{"formula": "CuAl4Sb3Te2", "sg": "I-4m2", "xc": "HSE06", "calculated smallest direct gap [eV]": 1.57, "calculated band gap with SOC [eV]": 1.37}
{"formula": "Pb2MnI6", "sg": "P-31m", "xc": "HSE06", "calculated smallest direct gap [eV]": 3.24, "calculated band gap with SOC [eV]": 2.54}
{"formula": "tetragonal Rb5PTe", "sg": "P4/mmm", "xc": "HSE06", "calculated smallest direct gap [eV]": 0.96, "calculated band gap with SOC [eV]": 0.71, "calculated minimum vertical band gap in the presence of SOC [eV]": 0.96}
{"formula": "B1 calcium polonide", "xc": "HSE06", "calculated smallest direct gap [eV]": 2.48}